Simulation summary

Within HSE, the Nb 3d5/2 core level of SrNb2O6 (C2/m) is found to have a VBM-referenced binding energy (BE) of 202.66 eV.